Simulation summary

| compound | space group | system | theory | remark | result |
|---|---|---|---|---|---|
| RbK₂F₃ | #71 | - | DFT-PBEsol | - | conduction-band effective mass 0.54 m_0 |
| alpha-tellurium dioxide | - | positive charge carriers (holes) | HSE06 + SOC | - | Seebeck coefficient (1e+18 cm⁻³ doping, 600 K) 788 μV K⁻¹; Seebeck coefficient (1e+19 cm⁻³ doping, 600 K) 589 μV K⁻¹; Seebeck coefficient (1e+20 cm⁻³ doping, 600 K) 391 μV K⁻¹; Seebeck coefficient (1e+21 cm⁻³ doping, 600 K) 195 μV K⁻¹ |
| CaCoZn2Ga | P4/mmm | - | DFT-r2SCAN | - | free-carrier plasma frequency 2.77 eV; r.m.s. Fermi speed 3.88 ×10⁵ m/s; electrical resistivity times electron MFP 31.4 ×10⁻¹⁶ Ω m²; min. plasma freq. 2.67 eV; maximum plasma frequency 2.95 eV; resistivity–mean free path product along the best axis 27.3 ×10⁻¹⁶ Ω m² |
| Ca₃MgAg₃ | #12 | - | DFT-r2SCAN | - | Ca-3d N(E_F) per eV per Ca atom 0.50; Ag-4d N(E_F) per eV per Ag atom 0.025 |
| amorphous Pb50Te50 oxide | - | - | r2SCAN+rVV10 | a learned potential made the glass | Cahill-Pohl lower limit to the thermal conductivity at room temperature 0.41 W/m-K; high-temperature limit of the Cahill-Pohl minimum thermal conductivity 0.42 W/m-K; compressional wave velocity 2.52 km s⁻¹; transverse sound velocity v_t 1.34 km s⁻¹ |
| W₂SeS₃ | #6 | at 600 kelvin | r2SCAN+rVV10 | - | κ_lat (a axis) 40 W/m-K; κ_L along b 45 W/m-K; κ_ph ∥ c 11 W/m-K |
| Mg₈ZnN₆ | #193 | - | DFT-r2SCAN | - | distance to the convex hull 51 meV atom⁻¹; atomisation energy per atom 3.71 eV/atom; calculated density 3.07 g/cm³ |
| SrCa₂GaN | #123 | - | r2SCAN+rVV10 | - | magnetic moment 0.00 μ_B/atom |
| Cr₂RhIr | #65 | - | DFT-r2SCAN | - | Cr-3d N(E_F) per eV per Cr atom 0.99; Rh-4d N(E_F) per eV per Rh atom 0.63; Ir-5d N(E_F) per eV per Ir atom 0.82 |
| BaCuSi2P3 | P21/m | holes | HSE06 + SOC | - | maximum PF/τ at room temperature with a Seebeck coefficient of at least 100 μV/K in magnitude 5.3 ×10¹⁰ W/(m K² s) |
| CsTi₃Si₂O(PO₄)₆ | #15 | - | r2SCAN+U | - | bulk modulus divided by modulus of rigidity 1.54; speed of longitudinal sound waves 5.81 km s⁻¹; transverse wave speed c_T 3.42 km s⁻¹; average elastic wave velocity v_m 3.79 km s⁻¹; Debye temperature θ_D 469 K; minimum lattice thermal conductivity 1.2 W/m-K |
| Rh3Pd3Zn3In2Ga | Cmm2 | - | DFT-r2SCAN | - | atomic volume 14.8 Å³ per atom |
| KMnAlO₄ | #10 | - | r2SCAN+U | - | Néel temperature 25 K; mean-field critical temperature 92 K; Curie-Weiss temperature θ_CW 66 K; energy width of the spin-wave spectrum 33 meV; largest spin-wave velocity 2.0 km s⁻¹ |
| Mg3ZnS4 | P-43m | - | DFT-HSE06 | - | calculated band gap 4.10 eV |
| AgCu2AsSe4 | I-42m | on the lattice of AgCu2AsS4 | HISS | - | calculated lowest direct bandgap 1.494 eV |
| Ba₄Sn₂O | #11 | conduction electrons | r2SCAN + SOC | The undoped crystal's own electrons and holes change the coefficient by 10 μV/K or more up to 10²⁰ per cm³ at 300 K, up to 10²⁰ at 600 K and up to 10²¹ at 900 K, and the second set's often at heavier doping and lower temperature too. Those values hang on the overlap, and on giving electrons and holes the same relaxation time. r2SCAN can close a real gap. HSE06 gives these bands no gap | Seebeck coefficient (1e+18 cm⁻³ doping, 300 K) -18 μV K⁻¹; Seebeck coefficient (1e+19 cm⁻³ doping, 300 K) -26 μV K⁻¹; Seebeck coefficient (1e+20 cm⁻³ doping, 300 K) -83 μV K⁻¹; Seebeck coefficient (1e+21 cm⁻³ doping, 300 K) -43 μV K⁻¹ |
| cubic SrZrO₃(110) on a cubic GaAs(110) substrate | - | - | r2SCAN+rVV10 | - | work per unit area to separate the interface into two free surfaces 1.36 J/m^2; d_min (film–substrate) 1.89 Å; interfacial dipole shift -0.981 eV |
| double perovskite tricalcium tungstate | - | biaxially strained by +2.4% in the (100) plane | DFT-HSE06 | - | minimum optical phonon frequency ω_min at the Γ point (imaginary modes negative) 69.01 cm-1 |
| KSmMgCl₆ | #163 | - | r2SCAN+rVV10 | - | VB1–VB2 splitting 0.00 eV |
| SrLa₂Ta₂N₆ | #139 | conduction electrons | HSE06 + SOC | - | Seebeck coefficient (1e+18 cm⁻³ doping, 300 K) -560 μV K⁻¹; Seebeck coefficient (1e+19 cm⁻³ doping, 300 K) -362 μV K⁻¹; Seebeck coefficient (1e+20 cm⁻³ doping, 300 K) -171 μV K⁻¹; Seebeck coefficient (1e+21 cm⁻³ doping, 300 K) -33 μV K⁻¹ |
| Ba₆N₃ClF₂ | #164 | - | r2SCAN+rVV10 | - | VB1–VB2 splitting 0.02 eV |
| Sc₄OsCl₄ | #15 | at 300 kelvin | DFT-r2SCAN | - | median mean free path Λ of thermal energy carriers 24 nm; median group velocity of heat-carrying phonons 2.6 km s⁻¹; median heat-carrier lifetime 8.0 ps |
| Nb₂Co₂GaSb | #122 | - | DFT-r2SCAN | - | Fröhlich polaron coupling constant for holes 0.243; h⁺ polaron binding energy 9.8 meV; hole polaron effective mass 0.65 m_0; effective longitudinal optical phonon frequency 40 meV |
| P42/mnm CrO2(110) on P63mc InN(11-20) | - | - | r2SCAN+rVV10 | - | d_min (film–substrate) 2.20 Å; interfacial dipole shift 0.93 eV |